formula, symmetry, theory, direct absorption edge (α = 1 μm⁻¹) [eV], calculated E_onset − Eg [eV], direct absorption edge (α = 10 μm⁻¹) [eV], α at 589 nm (direct transitions only) [per μm], limiting efficiency of a 0.5-micrometre-thick solar cell based on the direct absorption spectrum [%]
FrNiPS4, I4/mcm, r2SCAN+rVV10 shifted to the HSE06 gap, 3.35, 0.35, 3.49, 0.00, 1.9